Computed values

When cubic Ba4Ta6O19 (I23) is calculated with the Bethe-Salpeter equation (on r²SCAN's bands), the BSE-calculated electron–hole binding energy of the lowest-lying spin-singlet exciton is 0.342 eV, the energy of the lowest singlet exciton relative to the lowest triplet is 1.0 meV and the offset above S1 of the lowest singlet exciton that is not optically dark is 215 meV.